DFT results

* F-43m CdS(100) on Fd-3m CoAl2O4(100), fit 2: r²SCAN+rVV10 with HSE06 band edges valence band lineup (CdS measured from CoAl2O4) 1.17 eV, conduction band lineup (CdS measured from CoAl2O4) -1.81 eV
* Gd3AlO [Pm-3m, No. 221]: r2SCAN CIELAB lightness 80, CIELAB a* (+ red, − green) 2, CIELAB b* 5, chroma (C*_ab) 5
* Cs3CaPb2Cl9 [P-3m1, No. 164]: r²SCAN+rVV10 number of electrons in occupied 5p states per Cs atom 6.0, centre of gravity of the occupied Cs 5p states with respect to the top of the valence band -7.36 eV, number of electrons in occupied 6s states per Pb atom 2.0, centre of gravity of the occupied Pb 6s states with respect to the top of the valence band -6.02 eV, number of electrons in occupied 6p states per Pb atom 1.3, number of electrons in occupied 3p states per Cl atom 5.7
* Li2W4O8I3Br7 [P-1, No. 2], (100) face: r²SCAN+rVV10 surface energy per unit area 0.10 J/m2
* ScNb3Se6 [P6_3/mcm, No. 193]: HSE06 calculated direct gap E_g^dir 1.02 eV, calculated E_g^SOC 0.44 eV
* YScAg2 [P4/mmm, No. 123]: r2SCAN yttrium electric field gradient (V_zz) -3.02 ×10²¹ V/m², yttrium electric field gradient (EFG) asymmetry parameter 0.00, scandium electric field gradient (V_zz) 0.94 ×10²¹ V/m², scandium electric field gradient (EFG) asymmetry parameter 0.00, magnitude of e²qQ/h at the Sc site 5.03 MHz, highest nuclear quadrupole resonance frequency of scandium 1.08 MHz
* CaIr5P2 [Immm, No. 71]: r2SCAN calcium electric field gradient (V_zz) 2.29 ×10²¹ V/m², calcium electric field gradient (EFG) asymmetry parameter 0.30, magnitude of e²qQ/h at the Ca site 2.26 MHz, highest nuclear quadrupole resonance frequency of calcium 0.480 MHz, phosphorus electric field gradient (V_zz) 6.51 ×10²¹ V/m², phosphorus electric field gradient (EFG) asymmetry parameter 0.26
* ZnAu2F8 [P2_1/c, No. 14], hydrogen interstitial defect (H_i), in the growth that favours it most: r²SCAN with HSE06 band edges formation energy with the Fermi level at midgap 0.96 eV
* Ba20PtRu11O48 [Pm]: r2SCAN E above hull 0.0 meV atom⁻¹, atomisation energy per atom 5.36 eV per atom, ρ 6.27 g/cc, heat of formation with spin-orbit effects included -2.211 eV per atom
* Sr2MnTe2F2 [P-4m2, No. 115]: r2SCAN highest spin magnetic moment among all atomic sites 4.409 Bohr magnetons
* FePt3Zn [C2/c, No. 15]: r2SCAN second-order elastic constant C46 -18.8 GPa
* CsCrV2O7 [P2/c, No. 13]: r²SCAN+U magnetic moment per atom 0.27 μB per atom
* Hf2Ni2AlSb [I-42d]: r2SCAN B_0 139 GPa
* K3NaP2O6F2 [P-3m1], (0001) surface, ending in half a plane of K over F: r2SCAN Δz of surface K (positive away from the slab center) -0.30 Å
* Ni5GeAs2 [Immm, No. 71]: r2SCAN mean atoms-in-molecules (AIM) charge on Ni 0.03 e, mean atoms-in-molecules (AIM) charge on Ge 0.11 e, mean atoms-in-molecules (AIM) charge on As -0.13 e
* BaNi2Al5 [Immm, No. 71], (100) face, top layer BaNi2Al5, then BaNi2Al5: r2SCAN Δz of surface Ba (positive away from the slab center) 0.33 Å, Δz of surface Ni (positive away from the slab center) -0.14 Å
* Ba2MnSnO6 [Fm-3m, No. 225]: r²SCAN+U E above hull 71 meV atom⁻¹, ρ 6.97 g/cc, heat of formation with spin-orbit effects included -2.472 eV per atom
* Cs2PdPt2S4 [Fmmm, No. 69]: r²SCAN+rVV10 nearest-neighbour Pt–S distance 2.35 Å, nearest-neighbour Pd–S distance 2.37 Å, nearest-neighbour Cs–S distance 3.57 Å
* Ba2Sc2Sn2O [I4/mmm]: r2SCAN B_0 41 GPa
* CaAl2Si2 [P-3m1], holes: r²SCAN + SOC (remark: The undoped crystal's own electrons and holes change the coefficient by 10 μV/K or more up to 10²⁰ per cm³ at 300 K, up to 10²⁰ at 600 K and up to 10²¹ at 900 K, and the second set's often at heavier doping and lower temperature too. Those values, of which some even have their sign reversed, hang on the overlap, and on giving electrons and holes the same relaxation time. r2SCAN can close a real gap. HSE06 gives these bands no gap) thermopower S with 1e+18 carriers/cm³ at 300 K -25 μV/K, thermopower S with 1e+19 carriers/cm³ at 300 K -25 μV/K, thermopower S with 1e+20 carriers/cm³ at 300 K -17 μV/K, thermopower S with 1e+21 carriers/cm³ at 300 K 28 μV/K
* PdGe2 [Cmce]: PBEsol density of states within about 0.4 eV of the Fermi energy 0.347 states/eV per atom
* La2Cr4Si3GeC2 [I4mm, No. 107]: HSE06 magnetic moment per atom 0.59 μB per atom
* C3H7NNiO7 [P2_12_12_1, No. 19]: r²SCAN+U+rVV10 mean atoms-in-molecules (AIM) charge on N -0.62 e, mean atoms-in-molecules (AIM) charge on H 0.36 e, mean atoms-in-molecules (AIM) charge on Ni 1.41 e, mean atoms-in-molecules (AIM) charge on C 1.69 e, mean atoms-in-molecules (AIM) charge on O -1.19 e
* Ba2Pt2Au [C2/c, No. 15]: r2SCAN optical reflectivity R at 450 nm 41 %, optical reflectivity R at 550 nm 43 %, optical reflectivity R at 633 nm 44 %, optical reflectivity R at 650 nm 44 %